| compound | symmetry | functional | result |
|---|---|---|---|
| Ca3La3Pt4 | Amm2 | r²SCAN | electron population outside the atomic regions per formula unit 0.23 |
| Mn2N2Ra | I4/mmm | r²SCAN | magnetization M 0.00 μB/atom |
| SnZnZr4 | P4/mcc | r²SCAN | tin 5p occupation number per atom 3.0; occupied Sn 5p band centre relative to EF -2.78 eV |
| I4LiNi | P2/m | r²SCAN+rVV10 | enthalpy of formation -0.80 eV per atom |